When CaAlSiN3 in P21 is calculated with r²SCAN, the principal EFG component Vzz at the Ca site is 1.27 ×10²¹ V/m², the EFG asymmetry parameter η at the Ca site is 0.96, the modulus of the calcium nuclear quadrupole coupling e²Qq/h is 1.25 MHz, the position of the highest-frequency peak in the calcium NQR spectrum is 0.241 MHz, the principal EFG component Vzz at the Al site is -0.98 ×10²¹ V/m² and the EFG asymmetry parameter η at the Al site is 0.97.
When Ti15In6Bi2As in Fmmm is calculated with rev-vdW-DF2 (remark: doubtful: it includes the strain energy of another functional's geometry), the ΔEf is -0.18 eV atom⁻¹.
We ran r²SCAN on Ag2Au4In in I4/mmm and found that its ΔEf is -0.05 eV atom⁻¹.
We ran r²SCAN on BaMg11Pd in C2/m and found that its bulk resistivity times mean free path along the axis where the product is largest is 18.7 ×10⁻¹⁶ Ω m².